{"compound": "MgZrNiZn", "space_group": "F-43m", "method": "r²SCAN", "interband ε2 (3 eV)": 16, "interband ε2 (5 eV)": 8.4}
{"compound": "CoGeN2", "space_group": "No. 194", "method": "r²SCAN", "lowest optical phonon at the zone centre (negative if imaginary) [cm⁻¹]": 78.30}
{"compound": "YOF", "space_group": "No. 14", "method": "r²SCAN", "Frohlich binding (hole) [meV]": 358, "Frohlich binding (electron) [meV]": 159}
{"compound": "Sc3Mg3PdGe2", "space_group": "No. 189", "method": "r²SCAN", "field gradient Vzz (Sc) [×10²¹ V/m²]": -0.75, "field gradient's asymmetry (Sc)": 0.69, "quadrupole coupling size (Sc) [MHz]": 3.99, "highest NQR line (Sc) [MHz]": 0.812, "field gradient Vzz (Mg) [×10²¹ V/m²]": 0.95, "field gradient's asymmetry (Mg)": 0.56}
{"compound": "NaPbTi2O6", "space_group": "No. 15", "method": "r²SCAN", "field gradient Vzz (Na) [×10²¹ V/m²]": -1.10, "field gradient's asymmetry (Na)": 0.69, "quadrupole coupling size (Na) [MHz]": 2.77, "highest NQR line (Na) [MHz]": 1.49, "field gradient Vzz (Pb) [×10²¹ V/m²]": 8.92, "field gradient's asymmetry (Pb)": 0.94}
{"compound": "KScSeTe (11-20)", "space_group": "No. 160", "system": "6.1 Å thin film", "method": "HSE03", "remark": "doubtful: it includes the strain energy of another functional's geometry", "surface energy [J/m2]": 0.49}
{"compound": "K2W2O7", "space_group": "No. 14", "method": "LDA", "calculated smallest direct gap [eV]": 2.701}
{"compound": "Cu2InGaS4", "space_group": "No. 82", "method": "r²SCAN", "largest Pockels coefficient [pm/V]": 2.46, "largest n3r [pm/V]": 54.4, "largest n3r over the permittivity along the field [pm/V]": 5.19}